Task: estimate the DFT (r2SCAN) result for Ir-193 Moessbauer spectrometry of orthorhombic IrLa2Ge3 (Fmmm).
Answer: isomer shift against Ir metal (Ir) 0.29 mm/s

Task: estimate the DFT (r2SCAN) result for the 193Ir Mössbauer spectrum of La6Ir2In (C2/m).
Answer: isomer shift against Ir metal (Ir) 2.50 mm/s

Q: What does DFT (r2SCAN) give for Ir-193 Moessbauer spectrometry of tetragonal GaPdIrTi (I-4m2)?
A: The isomer shift against Ir metal (Ir) is 0.16 mm/s.

Q: What does DFT (r2SCAN) give for Ir-193 Moessbauer spectrometry of hexagonal IrRuMg4Si2 (P-6m2)?
A: The isomer shift against Ir metal (Ir) is 0.81 mm/s.

Task: estimate the DFT (r2SCAN) result for Ir-193 Moessbauer spectrometry of monoclinic GaIrHf2 (P2_1/m).
Answer: isomer shift against Ir metal (Ir) 2.04 mm/s

Q: What does DFT (r2SCAN) give for the 193Ir Mössbauer spectrum of Mg6Ir2Pt (P-3m1)?
A: The isomer shift against Ir metal (Ir) is 0.31 mm/s.

Q: What does DFT (r2SCAN) give for Ir-193 Moessbauer spectrometry of monoclinic IrCs4O4 (C2/m)?
A: The isomer shift against Ir metal (Ir) is 1.72 mm/s.

Task: estimate the DFT (r2SCAN) result for Ir-193 Moessbauer spectrometry of monoclinic IrGd2LiO6 (P2_1/c).
Answer: isomer shift against Ir metal (Ir) 0.04 mm/s